Computed values

We ran DFT (r2SCAN) on MnCrVS4 [Cm] and found that its mean on site force constant (Mn) is 123 N/m, its mean on site force constant (Cr) is 169 N/m, its mean on site force constant (V) is 133 N/m and its mean on site force constant (S) is 139 N/m.